DFT results

[PET-OMat-S (machine-learned potential)] Ti2FeCoSb2 [R3m]: conventional cell volume (hexagonal axes) = 311.0 Å³, number of formula units Z = 3
[OFR2] Sc5Al [P-62m]: volume of the conventional unit cell = 135.0 Å³, number of formula units Z = 1
[PET-OMat-S (machine-learned potential)] Hg3Mg6SeS5Te3 [P31m]: conventional cell volume (Z = 1) = 502.2 Å³, volume per atom = 27.90 Å³
[MACE-MPA-0+D3(BJ) (machine-learned potential)] Cu2GaAlO4 [C2/m]: unit-cell volume = 169.9 Å³, number of formula units Z = 2